Calculated properties

DFT (PBE) predicts that rhombohedral Cu<sub>4</sub>TiS<sub>4</sub> (copper titanium sulfide) (R3m, No. 160) has a V/N of 18.4 A^3/atom.